Computed values

According to DFT (r2SCAN), Fe3Ni5 (Cmmm, No. 65) has a mean atoms-in-molecules (AIM) basin volume for Fe of 10.5 Å3 and a mean atoms-in-molecules (AIM) basin volume for Ni of 11.3 Å3.
At the DFT (r2SCAN) level, Fe3CoP4 (Pm) shows a mean atoms-in-molecules (AIM) basin volume for Fe of 9.3 Å3, a mean atoms-in-molecules (AIM) basin volume for Co of 9.4 Å3 and a mean atoms-in-molecules (AIM) basin volume for P of 13.3 Å3.
According to r2SCAN+U, La3TiO6 (Cmc21, No. 36) has a mean atoms-in-molecules (AIM) basin volume for La of 19.0 Å3, a mean atoms-in-molecules (AIM) basin volume for Ti of 10.6 Å3 and a mean atoms-in-molecules (AIM) basin volume for O of 15.7 Å3.
At the r2SCAN+rVV10 level, KSn(C2O4)F (P21/c, No. 14) shows a mean atoms-in-molecules (AIM) basin volume for K of 19.0 Å3, a mean atoms-in-molecules (AIM) basin volume for Sn of 23.8 Å3, a mean atoms-in-molecules (AIM) basin volume for C of 4.9 Å3, a mean atoms-in-molecules (AIM) basin volume for O of 15.2 Å3 and a mean atoms-in-molecules (AIM) basin volume for F of 15.4 Å3.
At the r2SCAN+rVV10 level, GeTeCl (P-1) shows a mean atoms-in-molecules (AIM) basin volume for Ge of 21.6 Å3, a mean atoms-in-molecules (AIM) basin volume for Te of 34.7 Å3 and a mean atoms-in-molecules (AIM) basin volume for Cl of 29.2 Å3.
According to r2SCAN+U+rVV10, Cs2CuMnBr6 (P4/nmm) has a mean atoms-in-molecules (AIM) basin volume for Cs of 35.8 Å3, a mean atoms-in-molecules (AIM) basin volume for Cu of 12.4 Å3, a mean atoms-in-molecules (AIM) basin volume for Mn of 12.1 Å3 and a mean atoms-in-molecules (AIM) basin volume for Br of 33.9 Å3.
At the DFT (r2SCAN) level, Ba2Zn2Si3 (Cmcm) shows a mean atoms-in-molecules (AIM) basin volume for Ba of 26.0 Å3, a mean atoms-in-molecules (AIM) basin volume for Zn of 18.2 Å3 and a mean atoms-in-molecules (AIM) basin volume for Si of 25.5 Å3.
According to r2SCAN+rVV10, Li3LaI6 (C2) has a mean atoms-in-molecules (AIM) basin volume for Li of 4.3 Å3, a mean atoms-in-molecules (AIM) basin volume for La of 22.7 Å3 and a mean atoms-in-molecules (AIM) basin volume for I of 51.1 Å3.
According to DFT (r2SCAN), PrMg2Ni9 (R-3m) has a mean atoms-in-molecules (AIM) basin volume for Pr of 17.6 Å3, a mean atoms-in-molecules (AIM) basin volume for Mg of 5.8 Å3 and a mean atoms-in-molecules (AIM) basin volume for Ni of 14.5 Å3.
At the r2SCAN+rVV10 level, CsYTeSe (R3m, No. 160) shows a mean atoms-in-molecules (AIM) basin volume for Cs of 38.6 Å3, a mean atoms-in-molecules (AIM) basin volume for Y of 16.1 Å3, a mean atoms-in-molecules (AIM) basin volume for Te of 46.4 Å3 and a mean atoms-in-molecules (AIM) basin volume for Se of 40.4 Å3.
At the DFT (r2SCAN) level, YbFe4Ge2 (P42/mnm, No. 136) shows a mean atoms-in-molecules (AIM) basin volume for Yb of 15.6 Å3, a mean atoms-in-molecules (AIM) basin volume for Fe of 13.2 Å3 and a mean atoms-in-molecules (AIM) basin volume for Ge of 18.9 Å3.
According to DFT (r2SCAN), Sc6Zn2Ga (Immm, No. 71) has a mean atoms-in-molecules (AIM) basin volume for Sc of 16.2 Å3, a mean atoms-in-molecules (AIM) basin volume for Zn of 27.7 Å3 and a mean atoms-in-molecules (AIM) basin volume for Ga of 37.1 Å3.
At the r2SCAN+rVV10 level, Ba2SbO2SBr (P21/m, No. 11) shows a mean atoms-in-molecules (AIM) basin volume for Ba of 26.3 Å3, a mean atoms-in-molecules (AIM) basin volume for Sb of 22.3 Å3, a mean atoms-in-molecules (AIM) basin volume for O of 15.8 Å3, a mean atoms-in-molecules (AIM) basin volume for S of 33.3 Å3 and a mean atoms-in-molecules (AIM) basin volume for Br of 39.7 Å3.
At the DFT (r2SCAN) level, SrAg6Ge2 (P4/mmm, No. 123) shows a mean atoms-in-molecules (AIM) basin volume for Sr of 19.1 Å3, a mean atoms-in-molecules (AIM) basin volume for Ag of 19.1 Å3 and a mean atoms-in-molecules (AIM) basin volume for Ge of 22.0 Å3.
According to r2SCAN+rVV10, SrTe3 (P4/mmm) has a mean atoms-in-molecules (AIM) basin volume for Sr of 19.9 Å3 and a mean atoms-in-molecules (AIM) basin volume for Te of 39.6 Å3.
According to DFT (r2SCAN), Sr2AgGa7 (P-4m2, No. 115) has a mean atoms-in-molecules (AIM) basin volume for Sr of 19.3 Å3, a mean atoms-in-molecules (AIM) basin volume for Ag of 22.9 Å3 and a mean atoms-in-molecules (AIM) basin volume for Ga of 21.3 Å3.
According to r2SCAN+U, Cu2VO4(OH) (P212121) has a mean atoms-in-molecules (AIM) basin volume for Cu of 9.5 Å3, a mean atoms-in-molecules (AIM) basin volume for V of 7.5 Å3, a mean atoms-in-molecules (AIM) basin volume for O of 13.7 Å3 and a mean atoms-in-molecules (AIM) basin volume for H of 1.9 Å3.
According to DFT (r2SCAN), TaNb6Ir (Cmmm, No. 65) has a mean atoms-in-molecules (AIM) basin volume for Ta of 18.1 Å3, a mean atoms-in-molecules (AIM) basin volume for Nb of 16.2 Å3 and a mean atoms-in-molecules (AIM) basin volume for Ir of 23.3 Å3.
According to DFT (r2SCAN), Sc3Zr3RuBi2 (P-62m, No. 189) has a mean atoms-in-molecules (AIM) basin volume for Sc of 13.6 Å3, a mean atoms-in-molecules (AIM) basin volume for Zr of 20.0 Å3, a mean atoms-in-molecules (AIM) basin volume for Ru of 32.0 Å3 and a mean atoms-in-molecules (AIM) basin volume for Bi of 37.7 Å3.
At the r2SCAN+rVV10 level, αII-VO(PO4) shows a mean atoms-in-molecules (AIM) basin volume for V of 6.6 Å3, a mean atoms-in-molecules (AIM) basin volume for P of 2.7 Å3 and a mean atoms-in-molecules (AIM) basin volume for O of 13.9 Å3.
According to r2SCAN+U, Na2PuO4 (Pbam, No. 55) has a mean atoms-in-molecules (AIM) basin volume for Na of 8.3 Å3, a mean atoms-in-molecules (AIM) basin volume for Pu of 14.4 Å3 and a mean atoms-in-molecules (AIM) basin volume for O of 15.8 Å3.
According to DFT (r2SCAN), ordered Rb0.5Na0.5F (P4/nmm, No. 129) has a mean atoms-in-molecules (AIM) basin volume for Rb of 27.2 Å3, a mean atoms-in-molecules (AIM) basin volume for Na of 7.8 Å3 and a mean atoms-in-molecules (AIM) basin volume for F of 18.1 Å3.
At the DFT (r2SCAN) level, Eu3Pt2 (R-3, No. 148) shows a mean atoms-in-molecules (AIM) basin volume for Eu of 22.8 Å3 and a mean atoms-in-molecules (AIM) basin volume for Pt of 33.1 Å3.
At the r2SCAN+U level, CuIrF6 (P-1, No. 2) shows a mean atoms-in-molecules (AIM) basin volume for Cu of 8.8 Å3, a mean atoms-in-molecules (AIM) basin volume for Ir of 12.0 Å3 and a mean atoms-in-molecules (AIM) basin volume for F of 12.9 Å3.
At the r2SCAN+U+rVV10 level, Mn3CrO8 (R-3m, No. 166) shows a mean atoms-in-molecules (AIM) basin volume for Mn of 6.8 Å3, a mean atoms-in-molecules (AIM) basin volume for Cr of 6.8 Å3 and a mean atoms-in-molecules (AIM) basin volume for O of 12.3 Å3.
According to DFT (r2SCAN), Hf2ZrCo (Pnma) has a mean atoms-in-molecules (AIM) basin volume for Hf of 19.7 Å3, a mean atoms-in-molecules (AIM) basin volume for Zr of 17.9 Å3 and a mean atoms-in-molecules (AIM) basin volume for Co of 21.1 Å3.
At the r2SCAN+rVV10 level, C12H8CoN4O2 (P21/c, No. 14) shows a mean atoms-in-molecules (AIM) basin volume for Co of 9.7 Å3, a mean atoms-in-molecules (AIM) basin volume for C of 9.8 Å3, a mean atoms-in-molecules (AIM) basin volume for O of 14.9 Å3, a mean atoms-in-molecules (AIM) basin volume for N of 12.6 Å3 and a mean atoms-in-molecules (AIM) basin volume for H of 6.5 Å3.
At the r2SCAN+rVV10 level, RbGe2Br5 (Cmcm) shows a mean atoms-in-molecules (AIM) basin volume for Rb of 27.9 Å3, a mean atoms-in-molecules (AIM) basin volume for Ge of 18.4 Å3 and a mean atoms-in-molecules (AIM) basin volume for Br of 36.7 Å3.
At the DFT (r2SCAN) level, La3NiRh6Pt2 (R-3m, No. 166) shows a mean atoms-in-molecules (AIM) basin volume for La of 19.6 Å3, a mean atoms-in-molecules (AIM) basin volume for Ni of 14.0 Å3, a mean atoms-in-molecules (AIM) basin volume for Rh of 17.6 Å3 and a mean atoms-in-molecules (AIM) basin volume for Pt of 18.6 Å3.
According to DFT (r2SCAN), Mg2NbN3 (C2/c, No. 15) has a mean atoms-in-molecules (AIM) basin volume for Mg of 5.0 Å3, a mean atoms-in-molecules (AIM) basin volume for Nb of 10.8 Å3 and a mean atoms-in-molecules (AIM) basin volume for N of 17.6 Å3.
According to DFT (r2SCAN), Cu2InS3 (Fdd2, No. 43) has a mean atoms-in-molecules (AIM) basin volume for Cu of 13.5 Å3, a mean atoms-in-molecules (AIM) basin volume for In of 18.3 Å3 and a mean atoms-in-molecules (AIM) basin volume for S of 24.5 Å3.
According to r2SCAN+U, SrGe2VO7 (C2) has a mean atoms-in-molecules (AIM) basin volume for Sr of 15.9 Å3, a mean atoms-in-molecules (AIM) basin volume for Ge of 7.8 Å3, a mean atoms-in-molecules (AIM) basin volume for V of 7.2 Å3 and a mean atoms-in-molecules (AIM) basin volume for O of 14.2 Å3.